At the r2SCAN level, La4Cu4As3P (Imm2) (at p = 3 GPa) shows a mean atomic volume of 20.5 Å³ per atom.